CdZnO2 [P3m1] by PBEsol → unit-cell volume 167.3 Å³, number of atoms in the cell 12
trigonal Ga<sub>2</sub>TeSe [P-3m1, no. 164] by PBE+D4 → volume of the conventional unit cell 216.7 Å³, number of formula units Z 2, volume per atom 27.09 Å³
monoclinic Rb<sub>2</sub>InAlS<sub>4</sub> [C2, no. 5] by r²SCAN+rVV10 → unit cell volume 470.7 Å³, number of atoms in the cell 16
hexagonal SiGe [P-6m2, no. 187] by MACE-MPA-0 (machine-learned potential) → conventional cell volume (4 atoms) 87.34 Å³